Simulation summary

- Ba5Sr2Au2 (P-3m1, no. 164): r²SCAN Ba–Au nearest-neighbor distance 3.25 Å, Ba–Sr nearest-neighbor distance 4.45 Å
- Ni5Zn2Ge (I4/mmm, no. 139): r²SCAN Ni 3d orbital occupancy per atom 9.0, occupied Ni 3d band centre relative to E_F -1.90 eV, Zn 3d orbital occupancy per atom 10, occupied Zn 3d band centre relative to E_F -7.57 eV, Ge 4s orbital occupancy per atom 1.5, occupied Ge 4s band centre relative to E_F -9.99 eV
- Rb2FeTe2 (Ibam): HSE06 theoretical minimum direct band gap 2.27 eV, theoretical band-gap energy (incl. SOC) 2.25 eV
- Cu2CdGeS4(110) grown on BaS(100): r2SCAN+rVV10 ideal work of separation (W_sep) 0.48 J m⁻², shortest nearest-neighbour distance across the interface 2.53 Å, interface dipole 1.06 eV
- Ge2RuNbO6 (R3, no. 146): rVV10 magnetization M 0.1 μB/atom
- ordered Cs1.5Na0.5HgF4 (P-3m1, no. 164): r²SCAN volume per atom 21 A^3/atom
- Cu2HgSiS4 (I-42m, no. 121): r²SCAN modulus of elasticity in shear 30.4 GPa, modulus of elasticity 81.1 GPa, ν 0.33, ρ_calc 5.23 g/cc, B 80.6 GPa, A^U 0.81 [measured: Cu2HgSiS4 (wurtz-stannite, Pmn21): density = 5.218 g/cm³ (300 K, X-ray)]
- ScMgCu4 (F-43m): r²SCAN plasma frequency 4.90 eV, √⟨v_F²⟩ 5.45 ×10⁵ m/s, figure of merit ρ_0λ 11.8 ×10⁻¹⁶ Ω m²
- Al2SeO6 (Pnnm): r²SCAN rms vibrational amplitude of Al in the a direction at 298 K 0.061 Å, Al rms displacement from equilibrium along b, ⟨u_b²⟩^(1/2), at 298 K 0.054 Å, root-mean-square displacement of aluminum along the c axis at 298 K 0.056 Å, rms vibrational amplitude of Se in the a direction at 298 K 0.055 Å, Se rms displacement from equilibrium along b, ⟨u_b²⟩^(1/2), at 298 K 0.043 Å, root-mean-square displacement of selenium along the c axis at 298 K 0.046 Å
- spinel zinc indate(100) (Fd-3m, no. 227): r²SCAN E_vac − E_VBM 6.1 eV
- B5C3N4 (R-3m, no. 166): HSE06 theoretical bandgap energy 1.7 eV
- PKU-5 (Al4B6O15), holes: r2SCAN+SOC thermoelectric power at 900 K and a carrier density of 1e+18 cm⁻³ 792 uV/K, thermoelectric power at 900 K and a carrier density of 1e+19 cm⁻³ 593 uV/K, thermoelectric power at 900 K and a carrier density of 1e+20 cm⁻³ 394 uV/K, thermoelectric power at 900 K and a carrier density of 1e+21 cm⁻³ 191 uV/K
- Zn2HfO4 (Imma, no. 74): BLYP theoretical E_g^dir 2.501 eV
- Ca2PbI6 (R-3m, no. 166): HSE06 theoretical bandgap energy 3.3 eV
- ZnGaGeN3 (P21, no. 4): HSE06 κ_L along the highest-κ_L direction (BTE, HSE06, 300 K) 80.25 W m-1 K-1
- Pmc21 AlGaN2(100) [wurtzite (11-20)] on Cmcm MgTi2O5(001), fit 2: r2SCAN+rVV10 with HSE06 band edges valence band offset (AlGaN2 relative to MgTi2O5) 1.99 eV, conduction band offset (AlGaN2 relative to MgTi2O5) 1.93 eV